Computed values

Formula	Symmetry	Method	Result
PdAuZn6	C2/m, No. 12	DFT-r2SCAN	imaginary part of the interband dielectric function at 0.5 eV 40; imaginary part of the interband dielectric function at 0.75 eV 38; imaginary part of the interband dielectric function at 1 eV 42; imaginary part of the interband dielectric function at 1.25 eV 36; imaginary part of the interband dielectric function at 1.5 eV 31; imaginary part of the interband dielectric function at 2 eV 21
PdAsSe3	P21/m, No. 11	r2SCAN+rVV10	imaginary part of the interband dielectric function at 0.5 eV 51; imaginary part of the interband dielectric function at 0.75 eV 33; imaginary part of the interband dielectric function at 1 eV 26; imaginary part of the interband dielectric function at 1.25 eV 17; imaginary part of the interband dielectric function at 1.5 eV 19; imaginary part of the interband dielectric function at 2 eV 26
Re3Ge7	Cmcm	DFT-r2SCAN	imaginary part of the interband dielectric function at 3 eV 21; imaginary part of the interband dielectric function at 5 eV 23
Y2TeSe	P63/mmc	r2SCAN+rVV10	imaginary part of the interband dielectric function at 3 eV 3.1; imaginary part of the interband dielectric function at 5 eV 6.7
Ba2AgAu3Bi4	P-4m2	r2SCAN+rVV10	imaginary part of the interband dielectric function at 3 eV 14; imaginary part of the interband dielectric function at 5 eV 6.8
PtZnSn	F-43m	DFT-r2SCAN	imaginary part of the interband dielectric function at 3 eV 6.3; imaginary part of the interband dielectric function at 5 eV 3.8
Cu3Co4O12	Im-3, No. 204	r2SCAN+U	imaginary part of the interband dielectric function at 3 eV 10; imaginary part of the interband dielectric function at 5 eV 6.3
HfNb6Sn6	P6/mmm, No. 191	DFT-r2SCAN	imaginary part of the interband dielectric function at 0.5 eV 47; imaginary part of the interband dielectric function at 0.75 eV 50; imaginary part of the interband dielectric function at 1 eV 38; imaginary part of the interband dielectric function at 1.25 eV 31; imaginary part of the interband dielectric function at 1.5 eV 30; imaginary part of the interband dielectric function at 2 eV 21
CaMgPdAg	F-43m, No. 216	DFT-r2SCAN	imaginary part of the interband dielectric function at 3 eV 4.7; imaginary part of the interband dielectric function at 5 eV 2.8
RuPd3As2	Ibam	DFT-r2SCAN	imaginary part of the interband dielectric function at 0.5 eV 31; imaginary part of the interband dielectric function at 0.75 eV 25; imaginary part of the interband dielectric function at 1 eV 27; imaginary part of the interband dielectric function at 1.25 eV 28; imaginary part of the interband dielectric function at 1.5 eV 32; imaginary part of the interband dielectric function at 2 eV 22
Hf2FePt	P4/mmm, No. 123	DFT-r2SCAN	imaginary part of the interband dielectric function at 3 eV 12; imaginary part of the interband dielectric function at 5 eV 10
TiNi	Pnma, No. 62	DFT-r2SCAN	imaginary part of the interband dielectric function at 3 eV 21; imaginary part of the interband dielectric function at 5 eV 11